Computed values

Task: estimate the r²SCAN+rVV10 result for AcPS (Pnma).
Answer: average Bader charge of Ac 1.98 e, average Bader charge of P -0.61 e and average Bader charge of S -1.37 e

Task: estimate the DFT-r2SCAN result for Al1 Cr4 Hf1 (F-43m, cubic).
Answer: average Bader charge of Hf 1.17 e, average Bader charge of Cr -0.36 e and average Bader charge of Al 0.27 e

Q: What does r²SCAN+U give for Co1 O6 Te1 Zn1 (P-31c, trigonal)?
A: The average Bader charge of Zn is 1.47 e, the average Bader charge of Co is 1.70 e, the average Bader charge of Te is 3.42 e and the average Bader charge of O is -1.10 e.

Q: What does DFT-r2SCAN give for P1 Pt1 Ru1 (Pnma, orthorhombic)?
A: The average Bader charge of Ru is 0.17 e, the average Bader charge of Pt is -0.30 e and the average Bader charge of P is 0.13 e.

Q: What does r²SCAN+rVV10 give for Br1 I1 Pd1 (P2_1/c, monoclinic)?
A: The average Bader charge of Pd is 0.31 e, the average Bader charge of I is -0.01 e and the average Bader charge of Br is -0.30 e.

Q: What does DFT-r2SCAN give for Al8 Ir1 La2 (P4/mmm, tetragonal)?
A: The average Bader charge of La is 0.95 e, the average Bader charge of Ir is -4.92 e and the average Bader charge of Al is 0.38 e.

Task: estimate the DFT-r2SCAN result for SrCa3Ag8 (R3m).
Answer: average Bader charge of Sr 1.30 e, average Bader charge of Ca 1.35 e and average Bader charge of Ag -0.67 e

Q: What does r²SCAN+rVV10 give for Cl4 Gd1 Rb1 (P2/c, monoclinic)?
A: The average Bader charge of Rb is 0.87 e, the average Bader charge of Gd is 2.10 e and the average Bader charge of Cl is -0.74 e.

Task: estimate the DFT-r2SCAN result for Ca2 La3 Ni2 (C2/m, monoclinic).
Answer: average Bader charge of Ca 1.13 e, average Bader charge of La 0.48 e and average Bader charge of Ni -1.85 e

Task: estimate the DFT-r2SCAN result for Ba2 Ga1 Ni2 (C2/c, monoclinic).
Answer: average Bader charge of Ba 1.06 e, average Bader charge of Ni -0.82 e and average Bader charge of Ga -0.47 e

Q: What does DFT-r2SCAN give for Ag5ClF4 (I4/m)?
A: The average Bader charge of Ag is 0.72 e, the average Bader charge of Cl is -0.56 e and the average Bader charge of F is -0.76 e.

Task: estimate the DFT-r2SCAN result for Nb2 Pd8 Pt1 (C2/m, monoclinic).
Answer: average Bader charge of Nb 1.56 e, average Bader charge of Pd -0.30 e and average Bader charge of Pt -0.71 e

Q: What does DFT-r2SCAN give for Cu1 In1 P2 Sr1 (C2/m, monoclinic)?
A: The average Bader charge of Sr is 1.47 e, the average Bader charge of Cu is 0.10 e, the average Bader charge of In is 0.88 e and the average Bader charge of P is -1.23 e.

Task: estimate the DFT-r2SCAN result for Ge2 La1 Pd1 Sr1 (C2/m, monoclinic).
Answer: average Bader charge of Sr 1.32 e, average Bader charge of La 1.56 e, average Bader charge of Pd -0.93 e and average Bader charge of Ge -0.98 e

Task: estimate the r²SCAN+rVV10 result for C13H19ClGeN2 (P-1).
Answer: average Bader charge of N -1.34 e, average Bader charge of H 0.03 e, average Bader charge of Ge 1.14 e, average Bader charge of C 0.13 e and average Bader charge of Cl -0.67 e

Q: What does r²SCAN+rVV10 give for Ag1 I2 (P-1, triclinic)?
A: The average Bader charge of Ag is 0.34 e and the average Bader charge of I is -0.17 e.